DFT results

## Te8V5(1 1 -1) in C2/m, terminated by 2 Te, with V2Te2 beneath
r2SCAN+rVV10 results
surface formation energy: 0.51 J/m2